First-principles data

At the harmonic phonons (r²SCAN, with PBEsol+U's Born charges) level, LiTl$_2$FeF$_6$ in Fm$\bar{3}$m (element: Li) shows a r2SCAN ratio of the top to the bottom of the first phonon gap (1 if gapless) of 1.05, a zero-point vibrational energy (ZPVE) from the r2SCAN meta-GGA of 37.7 meV/atom, a phonon entropy at 298 K calculated with r2SCAN of 329 J/(mol K), a C$_V$(298 K) from r2SCAN harmonic phonons of 225 J/(mol K), a r2SCAN Li-projected mean phonon frequency ⟨ω⟩ of 211 cm-1 and a Li-sublattice mean force constant at the r2SCAN level of 21 N/m.

At the r²SCAN+rVV10, harmonic level, Cs$_2$Ba$_2$SbP in Cmm2 (element: Ba) shows a r2SCAN ratio of the top to the bottom of the first phonon gap (1 if gapless) of 1.19, a zero-point vibrational energy (ZPVE) from the r2SCAN meta-GGA of 14.9 meV/atom, a phonon entropy at 298 K calculated with r2SCAN of 327.6 J/(mol K), a r2SCAN Ba-projected mean phonon frequency ⟨ω⟩ of 78 cm-1 and a Ba-sublattice mean force constant at the r2SCAN level of 60 N/m.

According to r²SCAN, harmonic, Sr4Ti3O10 in I4/mmm has a r2SCAN ratio of the top to the bottom of the first phonon gap (1 if gapless) of 1.07, a zero-point vibrational energy (ZPVE) from the r2SCAN meta-GGA of 57.6 meV/atom and a phonon entropy at 298 K calculated with r2SCAN of 381 J/(mol K).

According to r²SCAN, harmonic, DyCu4Ga8 in I4/mmm has a r2SCAN ratio of the top to the bottom of the first phonon gap (1 if gapless) of 1, a zero-point vibrational energy (ZPVE) from the r2SCAN meta-GGA of 24.3 meV/atom and a phonon entropy at 298 K calculated with r2SCAN of 506 J/(mol K).

According to r²SCAN, harmonic, ThSi2-type YSi$_2$ has a r2SCAN ratio of the top to the bottom of the first phonon gap (1 if gapless) of 1, a zero-point vibrational energy (ZPVE) from the r2SCAN meta-GGA of 39.8 meV/atom and a phonon entropy at 298 K calculated with r2SCAN of 87.6 J/(mol K).

According to r²SCAN, harmonic, FePd$_2$Au in P4/mmm has a r2SCAN ratio of the top to the bottom of the first phonon gap (1 if gapless) of 1, a zero-point vibrational energy (ZPVE) from the r2SCAN meta-GGA of 25.5 meV/atom and a phonon entropy at 298 K calculated with r2SCAN of 151.6 J/(mol K).

According to r²SCAN, harmonic, InB$_3$O$_6$ in C2 has a r2SCAN ratio of the top to the bottom of the first phonon gap (1 if gapless) of 1.07, a zero-point vibrational energy (ZPVE) from the r2SCAN meta-GGA of 115.8 meV/atom and a phonon entropy at 298 K calculated with r2SCAN of 138 J/(mol K).

At the r²SCAN+rVV10, harmonic level, YGeTe$_3$ in R$\bar{3}$ shows a r2SCAN ratio of the top to the bottom of the first phonon gap (1 if gapless) of 1.14, a zero-point vibrational energy (ZPVE) from the r2SCAN meta-GGA of 22.8 meV/atom and a phonon entropy at 298 K calculated with r2SCAN of 213.5 J/(mol K).

At the r²SCAN, harmonic level, YGa$_2$ in P6/mmm shows a r2SCAN ratio of the top to the bottom of the first phonon gap (1 if gapless) of 1, a zero-point vibrational energy (ZPVE) from the r2SCAN meta-GGA of 27.5 meV/atom and a phonon entropy at 298 K calculated with r2SCAN of 110.4 J/(mol K).

According to r²SCAN, harmonic, Tm7TiTa8C16 in P-1 has a r2SCAN ratio of the top to the bottom of the first phonon gap (1 if gapless) of 1.06, a zero-point vibrational energy (ZPVE) from the r2SCAN meta-GGA of 65.5 meV/atom and a phonon entropy at 298 K calculated with r2SCAN of 669 J/(mol K).

At the r²SCAN+rVV10, harmonic level, BaZnF$_4$ in Cmc2$_1$ shows a r2SCAN ratio of the top to the bottom of the first phonon gap (1 if gapless) of 1.02, a zero-point vibrational energy (ZPVE) from the r2SCAN meta-GGA of 41.2 meV/atom and a phonon entropy at 298 K calculated with r2SCAN of 174.6 J/(mol K).

At the r²SCAN, harmonic level, anti-rutile Ti$_2$N shows a r2SCAN ratio of the top to the bottom of the first phonon gap (1 if gapless) of 1.24, a zero-point vibrational energy (ZPVE) from the r2SCAN meta-GGA of 67.0 meV/atom and a phonon entropy at 298 K calculated with r2SCAN of 51.6 J/(mol K).

According to r²SCAN, harmonic, ScGaO3 in P63cm has a r2SCAN ratio of the top to the bottom of the first phonon gap (1 if gapless) of 1, a zero-point vibrational energy (ZPVE) from the r2SCAN meta-GGA of 70.9 meV/atom and a phonon entropy at 298 K calculated with r2SCAN of 81.0 J/(mol K).

According to r²SCAN, harmonic, Li$_4$ZnGa$_2$ in R$\bar{3}$m has a r2SCAN ratio of the top to the bottom of the first phonon gap (1 if gapless) of 1.06, a zero-point vibrational energy (ZPVE) from the r2SCAN meta-GGA of 43.7 meV/atom and a phonon entropy at 298 K calculated with r2SCAN of 192.5 J/(mol K).

According to r²SCAN, harmonic, Ba2SrAu2Al2O5 in I212121 (element: Au) has a r2SCAN ratio of the top to the bottom of the first phonon gap (1 if gapless) of 1.02, a zero-point vibrational energy (ZPVE) from the r2SCAN meta-GGA of 53.3 meV/atom, a phonon entropy at 298 K calculated with r2SCAN of 360 J/(mol K), a r2SCAN Au-projected mean phonon frequency ⟨ω⟩ of 53 cm-1, an Au-sublattice mean force constant at the r2SCAN level of 39 N/m and a single-axis r.m.s. atomic displacement √⟨u²⟩ of Au at T = 0 K (r2SCAN meta-GGA) of 0.0442 Å.

At the r²SCAN, harmonic level, Sr$_2$Ag$_5$Ga$_5$ in Pmmm shows a r2SCAN ratio of the top to the bottom of the first phonon gap (1 if gapless) of 1, a zero-point vibrational energy (ZPVE) from the r2SCAN meta-GGA of 19.4 meV/atom and a phonon entropy at 298 K calculated with r2SCAN of 535 J/(mol K).

At the r²SCAN, harmonic level, Sc$_5$C$_2$Br$_9$ in P$\bar{1}$ shows a r2SCAN ratio of the top to the bottom of the first phonon gap (1 if gapless) of 1.03, a zero-point vibrational energy (ZPVE) from the r2SCAN meta-GGA of 38.2 meV/atom and a phonon entropy at 298 K calculated with r2SCAN of 571 J/(mol K).

According to harmonic phonons (r²SCAN, with PBEsol+U's Born charges), Y$_2$CrSbO$_7$ in Imma has a r2SCAN ratio of the top to the bottom of the first phonon gap (1 if gapless) of 1.02, a zero-point vibrational energy (ZPVE) from the r2SCAN meta-GGA of 68.9 meV/atom, a phonon entropy at 298 K calculated with r2SCAN of 198 J/(mol K) and a C$_V$(298 K) from r2SCAN harmonic phonons of 207 J/(mol K).

According to r²SCAN, harmonic, C49 TiSi2 in Cmcm has a r2SCAN ratio of the top to the bottom of the first phonon gap (1 if gapless) of 1, a zero-point vibrational energy (ZPVE) from the r2SCAN meta-GGA of 54.8 meV/atom and a phonon entropy at 298 K calculated with r2SCAN of 58.5 J/(mol K). When TiSi2 (orthorhombic, Fddd) is measured, the standard entropy is 61.1 J/(mol K) (298 K).

At the r²SCAN, harmonic level, Nd$_2$Te$_3$O$_{12}$ in P$\bar{3}$m1 shows a r2SCAN ratio of the top to the bottom of the first phonon gap (1 if gapless) of 1.2, a zero-point vibrational energy (ZPVE) from the r2SCAN meta-GGA of 70.8 meV/atom and a phonon entropy at 298 K calculated with r2SCAN of 326 J/(mol K).

According to r²SCAN, harmonic, TaPd$_2$ in I4/mmm has a r2SCAN ratio of the top to the bottom of the first phonon gap (1 if gapless) of 1.06, a zero-point vibrational energy (ZPVE) from the r2SCAN meta-GGA of 24.8 meV/atom and a phonon entropy at 298 K calculated with r2SCAN of 114.6 J/(mol K).

According to r²SCAN, harmonic, Hf$_2$Ti$_3$GeO$_{12}$ in P$\bar{1}$ has a r2SCAN ratio of the top to the bottom of the first phonon gap (1 if gapless) of 1, a zero-point vibrational energy (ZPVE) from the r2SCAN meta-GGA of 74.0 meV/atom and a phonon entropy at 298 K calculated with r2SCAN of 299 J/(mol K).

At the r²SCAN+rVV10, harmonic level, SiSe in Cmc2$_1$ shows a r2SCAN ratio of the top to the bottom of the first phonon gap (1 if gapless) of 1.05, a zero-point vibrational energy (ZPVE) from the r2SCAN meta-GGA of 45.6 meV/atom and a phonon entropy at 298 K calculated with r2SCAN of 60.2 J/(mol K).

At the r²SCAN, harmonic level, Zn$_3$Si$_7$P$_6$ in I$\bar{4}$3m shows a r2SCAN ratio of the top to the bottom of the first phonon gap (1 if gapless) of 1.02, a zero-point vibrational energy (ZPVE) from the r2SCAN meta-GGA of 55.7 meV/atom and a phonon entropy at 298 K calculated with r2SCAN of 349 J/(mol K).

At the r²SCAN, harmonic level, WC-type VN in P$\bar{6}$m2 shows a r2SCAN ratio of the top to the bottom of the first phonon gap (1 if gapless) of 1, a zero-point vibrational energy (ZPVE) from the r2SCAN meta-GGA of 88.9 meV/atom and a phonon entropy at 298 K calculated with r2SCAN of 21.0 J/(mol K). When VN (Fm-3m) is measured, the standard entropy is 8.91 cal/(mol K) (298 K, S298 - S0, without zero-point entropy).

According to r²SCAN, harmonic, RuOs2Al2Ge3 in P-4n2 has a r2SCAN ratio of the top to the bottom of the first phonon gap (1 if gapless) of 1.15, a zero-point vibrational energy (ZPVE) from the r2SCAN meta-GGA of 39.6 meV/atom and a phonon entropy at 298 K calculated with r2SCAN of 230.4 J/(mol K).

At the r²SCAN+rVV10, harmonic level, AuAlTe2 in I-42d (element: Au) shows a r2SCAN ratio of the top to the bottom of the first phonon gap (1 if gapless) of 1.89, a zero-point vibrational energy (ZPVE) from the r2SCAN meta-GGA of 26.1 meV/atom, a phonon entropy at 298 K calculated with r2SCAN of 175.2 J/(mol K), a r2SCAN Au-projected mean phonon frequency ⟨ω⟩ of 52 cm-1, an Au-sublattice mean force constant at the r2SCAN level of 50 N/m and a single-axis r.m.s. atomic displacement √⟨u²⟩ of Au at T = 0 K (r2SCAN meta-GGA) of 0.0509 Å.

According to r²SCAN+rVV10, harmonic, ordered HfTe$_{0.5}$Se$_{0.5}$ in P$\bar{6}$m2 (element: Te) has a r2SCAN ratio of the top to the bottom of the first phonon gap (1 if gapless) of 1, a zero-point vibrational energy (ZPVE) from the r2SCAN meta-GGA of 27.7 meV/atom, a phonon entropy at 298 K calculated with r2SCAN of 70.8 J/(mol K), a r2SCAN Te-projected mean phonon frequency ⟨ω⟩ of 156 cm-1, a Te-sublattice mean force constant at the r2SCAN level of 196 N/m and a single-axis r.m.s. atomic displacement √⟨u²⟩ of Te at T = 0 K (r2SCAN meta-GGA) of 0.031 Å.

At the r²SCAN, harmonic level, CuSbSe in Pmn2$_1$ shows a r2SCAN ratio of the top to the bottom of the first phonon gap (1 if gapless) of 1, a zero-point vibrational energy (ZPVE) from the r2SCAN meta-GGA of 22.6 meV/atom and a phonon entropy at 298 K calculated with r2SCAN of 123.3 J/(mol K).

At the harmonic phonons (r²SCAN, with PBEsol+U's Born charges) level, Mn3O5(OH) in Pnma shows a r2SCAN ratio of the top to the bottom of the first phonon gap (1 if gapless) of 4.54, a zero-point vibrational energy (ZPVE) from the r2SCAN meta-GGA of 100.7 meV/atom, a phonon entropy at 298 K calculated with r2SCAN of 134 J/(mol K), a C$_V$(298 K) from r2SCAN harmonic phonons of 167 J/(mol K) and a r2SCAN harmonic volumetric specific heat at 298 K of 2.949 MJ/(m³·K).

According to r²SCAN, harmonic, Ta4WSi3 in I4/mcm has a r2SCAN ratio of the top to the bottom of the first phonon gap (1 if gapless) of 1.54, a zero-point vibrational energy (ZPVE) from the r2SCAN meta-GGA of 42.0 meV/atom and a phonon entropy at 298 K calculated with r2SCAN of 231.2 J/(mol K).

At the r²SCAN, harmonic level, V3GaC in Cmcm shows a r2SCAN ratio of the top to the bottom of the first phonon gap (1 if gapless) of 1.74, a zero-point vibrational energy (ZPVE) from the r2SCAN meta-GGA of 58.9 meV/atom and a phonon entropy at 298 K calculated with r2SCAN of 106.5 J/(mol K).